Q: What does DFT (PBEsol) give for SnBaCO (P3m1, No. 156)?
A: The cell volume V (4 atoms) is 81.54 Å³.

Task: estimate the SevenNet-l3i5 (machine-learned potential) result for Cd4SSe2Te (Cmmm, No. 65).
Answer: cell volume V 386.6 Å³ and number of atoms in the cell 16

Task: estimate the HISS result for V2CrMn (P4/mmm).
Answer: cell volume V (4 atoms) 46.23 Å³ and volume per atom 11.56 Å³

Q: What does DFT (PBEsol) give for Zn4S3Se (Pm, No. 6)?
A: The cell volume V is 159.9 Å³ and the number of formula units Z is 1.

Q: What does PET-OMat-S (machine-learned potential) give for Al2ScGa3N6 (P31m, No. 157)?
A: The cell volume V (Z = 1) is 141.3 Å³.

Task: estimate the r2SCAN+rVV10 result for CdHgSbCl (Pmma, No. 51).
Answer: cell volume V 529.6 Å³ and number of formula units Z 4

Q: What does r2SCAN meta-GGA give for Cu2BiLaO2Te2 (P4mm, No. 99)?
A: The cell volume V (Z = 1) is 160.4 Å³.

Q: What does PET-OMat-S (machine-learned potential) give for Au3La (P6_3/mmc, No. 194)?
A: The cell volume V (Z = 2) is 185.0 Å³.

Q: What does r2SCAN meta-GGA give for CuAg2 (I4/mmm, No. 139)?
A: The cell volume V (Z = 2) is 92.19 Å³ and the volume per atom is 15.36 Å³.

Task: estimate the r2SCAN+rVV10 result for Mg2SiSe4 (I-42m, No. 121).
Answer: cell volume V 371.7 Å³, number of atoms in the cell 14 and volume per atom 26.55 Å³

Task: estimate the PET-OMat-S (machine-learned potential) result for Zn5TiSb (P4/mmm, No. 123).
Answer: cell volume V (7 atoms) 125.5 Å³

Q: What does r2SCAN meta-GGA give for ScPtF6 (P-1, No. 2)?
A: The cell volume V is 110.8 Å³ and the number of formula units Z is 1.

Q: What does r2SCAN meta-GGA give for In2AlSb3 (Imm2)?
A: The cell volume V (12 atoms) is 398.0 Å³ and the volume per atom is 33.17 Å³.

Task: estimate the DFT (PBEsol) result for Zr2VSi2 (P4/mbm).
Answer: cell volume V (10 atoms) 165.7 Å³

Task: estimate the DFT (PBEsol) result for GaIn2Y2N5 (R-3m, No. 166).
Answer: cell volume V (hexagonal axes) 377.8 Å³ and number of formula units Z 3

Task: estimate the r2SCAN+rVV10 result for PtTe (R-3m, No. 166).
Answer: cell volume V (hexagonal axes, 12 atoms) 285.5 Å³

Q: What does r2SCAN meta-GGA give for DyTh (Pm-3m, No. 221) (remark: not the ground state)?
A: The cell volume V is 64.67 Å³ and the number of formula units Z is 1.

Task: estimate the DFT (PBE) result for W3Ge2Si4 (Fmm2, No. 42).
Answer: cell volume V 513.9 Å³ and number of atoms in the cell 36

Task: estimate the PBE+D3(BJ) result for Zn3Cs2N2Te (P6/mmm, No. 191).
Answer: cell volume V 237.3 Å³ and number of formula units Z 1

Task: estimate the optB86b-vdW result for CdCuI3 (P-3m1, No. 164).
Answer: cell volume V 319.9 Å³, number of atoms in the cell 10 and volume per atom 31.99 Å³

Task: estimate the r2SCAN meta-GGA result for MnCrW (Imma, No. 74).
Answer: cell volume V (Z = 4) 150.0 Å³

Q: What does BLYP give for calcium magnesium silicide (Pnma, No. 62)?
A: The cell volume V is 282.6 Å³, the number of formula units Z is 4 and the volume per atom is 23.55 Å³.

Task: estimate the PET-OMat-S (machine-learned potential) result for AlNi2Pd (P4/mmm, No. 123).
Answer: cell volume V (4 atoms) 49.98 Å³

Q: What does SevenNet-0 (machine-learned potential) give for Al2Pt2Ce (P4/nmm, No. 129)?
A: The cell volume V (10 atoms) is 189.8 Å³.